At the HSE06 hybrid DFT level, NdCd2Mg (space group Fm-3m, #225) shows a unit cell volume (Z = 4) of 415.0 Å³.
According to DFT (PBEsol), NbRuO4 (space group Cmmm, #65) has a volume of the unit cell (12 atoms) of 132.5 Å³ and a volume per atom of 11.04 Å³.
According to r2SCAN meta-GGA, Pt2Pd3Ge2Sn3 (space group P3m1) has a unit cell volume of 201.4 Å³ and a number of formula units Z of 1.
At the rev-vdW-DF2 level, PtLaSb (space group P3m1, #156) shows a unit-cell volume (3 atoms) of 75.79 Å³.
According to r2SCAN meta-GGA, Y4AgZn (space group P4/mmm) has a volume of the unit cell of 162.1 Å³, a number of atoms in the cell of 6 and a volume per atom of 27.02 Å³.
According to vdW-DF2, SnZrS3Te (space group P3m1, #156) has a conventional cell volume of 167.8 Å³, a number of formula units Z of 1 and a volume per atom of 27.96 Å³.
According to DFT (PBEsol), MnLiOS (space group P3m1, #156) has a volume of the unit cell (Z = 1) of 44.11 Å³.
At the DFT (PBEsol) level, bismuth oxytelluride (Bi2O2Te) (space group I4/mmm, #139) shows a unit cell volume of 198.1 Å³ and a number of formula units Z of 2.
According to DFT (PBEsol), RbCs (space group P21/m, #11) has a cell volume of 385.9 Å³ and a number of formula units Z of 2.
According to HSE06 hybrid DFT, Zr3HfPb4S12 (space group Pm, #6) has a unit-cell volume of 493.5 Å³ and a number of formula units Z of 1.
At the r²SCAN+D3(BJ) level, GeTiO4 (space group Cc, #9) shows a cell volume of 449.2 Å³ and a number of formula units Z of 4.
At the MS2 level, B1 yttrium phosphide shows a conventional cell volume of 182.2 Å³ and a number of formula units Z of 4.
According to DFT (PBEsol), TiZrN2 (space group P4/mmm, #123) has a cell volume V of 42.77 Å³ and a number of formula units Z of 1.
According to DFT (PBEsol), Zn2RhSc2La (space group I4mm, #107) has a volume of the unit cell of 475.0 Å³, a number of formula units Z of 4 and a volume per atom of 19.79 Å³.
According to PBE+U, MnLi2N2O8 (space group P4bm, #100) has a cell volume (26 atoms) of 292.8 Å³.
At the r2SCAN meta-GGA level, IrCoCaAs2 (space group I-4m2, #119) shows a conventional cell volume (Z = 2) of 176.7 Å³ and a volume per atom of 17.67 Å³.